DFT results

With r2SCAN, we obtain for Cs2ZrF6 (P-3m1) an ε_p of occupied Cs states of -3.82 eV and an energy gap above the Cs p band of 1.25 eV.